compound & symmetry & case & method & Cu solution enthalpy [eV] & enthalpy of dissolution per Cu atom at saturation [eV] & Cu-induced volume change per dopant atom [Å³] & solution enthalpy difference (at saturation minus from the element) [eV] \\
\hline
C$_{5}$Nb$_{2}$Ta$_{4}$ & C2/m & dilute limit of Cu doping & DFT (r2SCAN) & 2.60 & 2.60 & 8.2 & 0.00 \\